Calculations on TiMn$_4$Al$_3$ [P4/mmm] with r2SCAN meta-GGA yield an E above hull of 52 meV atom⁻¹, an E$_{coh}$ of 3.82 eV per atom, an electronic density of states at the Fermi level N(E$_F$) of 0.52 per eV per atom, a γ$_{band}$ of 9.76 mJ/(mol K²) and a mass per unit volume of 5.10 g/cm3.

With r2SCAN meta-GGA, we obtain for Ca2AgGa3Al4 [P-4m2] an E above hull of 24 meV atom⁻¹, an E$_{coh}$ of 3.36 eV per atom, an electronic density of states at the Fermi level N(E$_F$) of 0.21 per eV per atom, a γ$_{band}$ of 4.8 mJ/(mol K²) and a mass per unit volume of 4.20 g/cm3.

With r2SCAN meta-GGA, we obtain for Nb7P4 [C2/m] an E above hull of 0.0 meV atom⁻¹, an E$_{coh}$ of 6.30 eV per atom, an electronic density of states at the Fermi level N(E$_F$) of 0.53 per eV per atom, a γ$_{band}$ of 13.8 mJ/(mol K²) and a mass per unit volume of 7.41 g/cm3.

With r2SCAN meta-GGA, we obtain for Mg$_2$Ru$_5$AlP$_2$ [P4/mbm] an E above hull of 33 meV atom⁻¹, an E$_{coh}$ of 5.05 eV per atom, an electronic density of states at the Fermi level N(E$_F$) of 0.56 per eV per atom, a γ$_{band}$ of 13.1 mJ/(mol K²) and a mass per unit volume of 7.50 g/cm3.

With r2SCAN meta-GGA, we obtain for Ra$_2$Eu(BO$_3$)$_2$ [C2/m] an E above hull of 0.0 meV atom⁻¹, an E$_{coh}$ of 6.11 eV per atom, an electronic density of states at the Fermi level N(E$_F$) of 0.04 per eV per atom, a γ$_{band}$ of 1.1 mJ/(mol K²), a mass per unit volume of 7.08 g/cm3 and a spin-orbit-corrected formation energy per atom of -2.969 eV per atom.

Calculations on Nb$_5$Ni$_4$As$_4$ [I4/m] with r2SCAN meta-GGA yield an E above hull of 0.0 meV atom⁻¹, an E$_{coh}$ of 5.38 eV per atom, an electronic density of states at the Fermi level N(E$_F$) of 0.48 per eV per atom, a γ$_{band}$ of 14.6 mJ/(mol K²) and a mass per unit volume of 8.81 g/cm3.

Calculations on Ti$_3$Ni$_2$Pd$_2$As$_4$ [Pm] with r2SCAN meta-GGA yield an E above hull of 12 meV atom⁻¹, an E$_{coh}$ of 4.66 eV per atom, an electronic density of states at the Fermi level N(E$_F$) of 0.20 per eV per atom, a γ$_{band}$ of 5.3 mJ/(mol K²) and a mass per unit volume of 7.51 g/cm3.

Calculations on ZrPtGa$_2$ [Cmcm] with r2SCAN meta-GGA yield an E above hull of 1 meV atom⁻¹, an E$_{coh}$ of 5.12 eV per atom, an electronic density of states at the Fermi level N(E$_F$) of 0.33 per eV per atom, a γ$_{band}$ of 3.12 mJ/(mol K²), a mass per unit volume of 10.52 g/cm3 and a spin-orbit-corrected formation energy per atom of -0.853 eV per atom.

With r2SCAN meta-GGA, we obtain for Zr$_3$Ru$_3$Ge$_2$Si [P-62m] an E above hull of 0.0 meV atom⁻¹, an E$_{coh}$ of 6.31 eV per atom, an electronic density of states at the Fermi level N(E$_F$) of 0.42 per eV per atom, a γ$_{band}$ of 9.00 mJ/(mol K²) and a mass per unit volume of 8.52 g/cm3.

Calculations on PdPt$_5$Cu$_4$ [P4/mmm] with r2SCAN meta-GGA yield an E above hull of 30 meV atom⁻¹, an E$_{coh}$ of 4.94 eV per atom, an electronic density of states at the Fermi level N(E$_F$) of 1.06 per eV per atom, a γ$_{band}$ of 25.1 mJ/(mol K²), a mass per unit volume of 16.08 g/cm3 and a spin-orbit-corrected formation energy per atom of -0.120 eV per atom.

Calculations on Cr$_2$Rh$_9$Zn [P4/mmm] with r2SCAN meta-GGA yield an E above hull of 23 meV atom⁻¹, an E$_{coh}$ of 4.94 eV per atom, an electronic density of states at the Fermi level N(E$_F$) of 1.09 per eV per atom, a γ$_{band}$ of 30.8 mJ/(mol K²) and a mass per unit volume of 11.17 g/cm3.

Calculations on BaMgRh$_2$ [R-3m] with r2SCAN meta-GGA yield an E above hull of 79 meV atom⁻¹, an E$_{coh}$ of 3.92 eV per atom, an electronic density of states at the Fermi level N(E$_F$) of 0.38 per eV per atom, a γ$_{band}$ of 3.64 mJ/(mol K²) and a mass per unit volume of 6.10 g/cm3.

With r2SCAN meta-GGA, we obtain for Sc2PdZn [P4/mmm] an E above hull of 0.0 meV atom⁻¹, an E$_{coh}$ of 4.07 eV per atom, an electronic density of states at the Fermi level N(E$_F$) of 0.61 per eV per atom, a γ$_{band}$ of 5.76 mJ/(mol K²) and a mass per unit volume of 5.98 g/cm3.

Calculations on Ba$_2$CaPd$_4$Sb$_3$ [P-4m2] with r²SCAN+rVV10 yield an E above hull of 21 meV atom⁻¹, an E$_{coh}$ of 4.21 eV per atom, an electronic density of states at the Fermi level N(E$_F$) of 0.48 per eV per atom, a γ$_{band}$ of 11.2 mJ/(mol K²), a mass per unit volume of 7.47 g/cm3 and a spin-orbit-corrected formation energy per atom of -0.918 eV per atom.

Calculations on Nb$_5$W$_4$Rh [P4/mmm] with r2SCAN meta-GGA yield an E above hull of 54 meV atom⁻¹, an E$_{coh}$ of 7.06 eV per atom, an electronic density of states at the Fermi level N(E$_F$) of 0.57 per eV per atom, a γ$_{band}$ of 13.3 mJ/(mol K²), a mass per unit volume of 12.96 g/cm3 and a spin-orbit-corrected formation energy per atom of -0.097 eV per atom.

Calculations on Nb8Fe2PdSb4 [I-42m] with r2SCAN meta-GGA yield an E above hull of 56 meV atom⁻¹, an E$_{coh}$ of 5.28 eV per atom, an electronic density of states at the Fermi level N(E$_F$) of 0.39 per eV per atom, a γ$_{band}$ of 14.0 mJ/(mol K²), a mass per unit volume of 8.71 g/cm3 and a spin-orbit-corrected formation energy per atom of -0.272 eV per atom.